r2SCAN+rVV10 with HSE06 band edges predicts that P63/mmc Nd(0001) on Fddd RuAl2(111) (remark: this method failed a lab check: a barrier's change between two metals on one substrate; 4f levels left out) has an electron barrier of 0.846 eV and a hole barrier of -0.252 eV.
r2SCAN+rVV10 with HSE06 band edges gives NiB(010) (Cmcm)/Ba2ZnAs2(010) (Ibam) (remark: this method failed a lab check: a barrier's change between two metals on one substrate) an electron barrier of 0.57 eV and a hole barrier of 0.55 eV.
r2SCAN+rVV10 with HSE06 band edges predicts that CuPd(110) deposited on MgO(110) has an electron barrier of 3.45 eV.
r2SCAN+rVV10 with HSE06 band edges gives Rh(111) deposited on LiTaO3(10−10) an electron barrier of 1.87 eV.